Within hybrid DFT (HSE06), Al₄AsSbBi₂ (P2/m) (pressure: 1 GPa) is found to have a lowest ω_opt(Γ) (< 0 if imaginary) of -25.40 cm^-1.
Within DFT-PBEsol, InPt₄Cd₃ (I4/mmm) is found to have a lowest ω_opt(Γ) (< 0 if imaginary) of 69.46 cm^-1.
Within MACE-MPA-0 (machine-learned potential), HfAl₂MgO₆ (R3) is found to have a lowest ω_opt(Γ) (< 0 if imaginary) of 182.9 cm^-1.
PbSbO2Br (I4mm) was studied in DFT (r2SCAN), where its lowest ω_opt(Γ) (< 0 if imaginary) equals 74.46 cm^-1, its mean phonon thermal conductivity κph at a temperature of 300 K equals 2.230 W/m·K, its lattice thermal conductivity perpendicular to the c axis at room temperature equals 3.027 W/m·K, its c-axis κ_lat at room temperature equals 0.635 W/m·K and its average κL at room temperature (isotopically pure) equals 2.234 W/m·K.
Within hybrid DFT (HSE06), ZrHfLa₂Ge₂ (Immm) is found to have a lowest ω_opt(Γ) (< 0 if imaginary) of 73.63 cm^-1.
Al₂Au₂Ni₂TaZr (P3m1) was studied in PET-OMat-S (machine-learned potential), where its lowest ω_opt(Γ) (< 0 if imaginary) equals 81.48 cm^-1.
Ni₄YGe (Cmmm) was studied in hybrid DFT (HSE06), where its lowest ω_opt(Γ) (< 0 if imaginary) equals 97.68 cm^-1.
Within DFT (r2SCAN), CV₂ (P3̄m1) ([0001], [11̄00] shear strain component = +5.4%) is found to have a lowest ω_opt(Γ) (< 0 if imaginary) of 202.4 cm^-1.
Within DFT-PBEsol, Na3RuF7 (Cm) is found to have a lowest ω_opt(Γ) (< 0 if imaginary) of 45.01 cm^-1.
Within hybrid DFT (HSE06), CuIn3P2S2 (P-4m2) is found to have a lowest ω_opt(Γ) (< 0 if imaginary) of 58.24 cm^-1.
GaIn₃SbAs₃ (Amm2) (under biaxial strain of +3.6% in the (100) plane, other dimensions fixed) was studied in DFT-PBEsol, where its lowest ω_opt(Γ) (< 0 if imaginary) equals 44.57 cm^-1.
Within DFT (r2SCAN), Ca₄As₂BrI (R3̄m) is found to have a lowest ω_opt(Γ) (< 0 if imaginary) of 42.92 cm^-1, a direction-averaged optical dielectric constant of 5.453, a direction-averaged n(0) of 2.335 and a double refraction (ne − no) of -0.143.
Within PET-OMat-S+D3(BJ) (machine-learned potential), monoclinic silver carbonate ([001], [010] shear strain component = +1.5%) is found to have a lowest ω_opt(Γ) (< 0 if imaginary) of 13.88 cm^-1.
Within DFT-PBEsol, MgRbTeI (P3m1) is found to have a lowest ω_opt(Γ) (< 0 if imaginary) of 38.42 cm^-1, a direction-averaged optical dielectric constant of 4.182, a mean phonon thermal conductivity κph at a temperature of 300 K of 0.775 W/m·K, a lattice thermal conductivity perpendicular to the c axis at room temperature of 0.800 W/m·K, a c-axis κ_lat at room temperature of 0.727 W/m·K and an average κL at room temperature (isotopically pure) of 0.780 W/m·K.
NiPdSi (P4/nmm) was studied in DFT-PBEsol, where its lowest ω_opt(Γ) (< 0 if imaginary) equals 128.7 cm^-1, its ab-plane electron-phonon resistivity at room temperature equals 9.779 μΩ cm, its phonon-limited resistivity along the c axis at room temperature equals 10.59 μΩ cm, its electron-phonon coupling strength λ equals 0.118 and its mean free path le of conduction electrons at room temperature equals 28.56 nm.
Within DFT (r2SCAN), WAs₂ (tungsten diarsenide) (C2/m) is found to have a lowest ω_opt(Γ) (< 0 if imaginary) of 120.3 cm^-1.